{"compound": "cubic perovskite RbVF3", "system": "temp. 300 K", "method": "r2SCAN+U", "median mean free path of heat-carrying phonons [nm]": 5.4, "median phonon group velocity (heat-carrying modes) [km/s]": 2.8, "median phonon scattering time for heat-carrying modes [ps]": 1.8}
{"compound": "BiGa2Se4", "space_group": "P4/nnc, tetragonal", "system": "temp. 600 K", "method": "r2SCAN+rVV10", "median mean free path of heat-carrying phonons [nm]": 27, "median phonon group velocity (heat-carrying modes) [km/s]": 1.6, "median phonon scattering time for heat-carrying modes [ps]": 18}